Calculated properties

crystal	symmetry	functional	result
tetragonal MoCoNi2	P4/mmm	EAM (force field)	cell volume (4 atoms) 47.98 Å³
orthorhombic CdHg2ZnSTe3	Amm2	Stillinger-Weber (force field)	cell volume 476.3 Å³; number of formula units Z 2